DFT results

| Formula | Space group | System | Method | Remark | Result |
|---|---|---|---|---|---|
| cubic samarium monobismuthide | No. 225 | holes | r²SCAN with spin–orbit coupling | The undoped crystal's own electrons and holes change the coefficient by 10 μV/K or more up to 10²¹ per cm³ at 300 K, up to 10²¹ at 600 K and up to 10²¹ at 900 K, and the second set's often at heavier doping and lower temperature too. Those values, of which some even have their sign reversed, hang on the overlap, and on giving electrons and holes the same relaxation time. r2SCAN can close a real gap. In the DFT code and without spin-orbit coupling, HSE06 gives these bands no gap | S at carrier concentration 1e+18 cm⁻³ and T = 300 K -9 uV/K; S at carrier concentration 1e+19 cm⁻³ and T = 300 K -9 uV/K; S at carrier concentration 1e+20 cm⁻³ and T = 300 K -8 uV/K; S at carrier concentration 1e+21 cm⁻³ and T = 300 K 1 uV/K |
| InAlP2(110) covered by Mo5Si3 | - | - | r²SCAN with HSE06 band edges | this method failed its lab check | barrier height ΦBn 0.95 eV; barrier height ΦBp 1.29 eV |
| tetragonal PdPt4Cu4 | No. 139 | - | r²SCAN | - | Drude plasma energy ħΩ_p 5.41 eV; rms Fermi velocity ⟨v_F²⟩^(1/2) 5.22 ×10⁵ m/s; λ × ρ0 9.74 ×10⁻¹⁶ Ω m²; lowest Drude plasma frequency 5.17 eV; maximum plasma energy ħω_p 5.87 eV; resistivity × MFP along the best axis 8.67 ×10⁻¹⁶ Ω m² |
| ScGaO3 | P63cm | - | r²SCAN | - | ordinary index of refraction no (E ⊥ c) 2.046; refractive index nc (E ∥ c) 2.031 |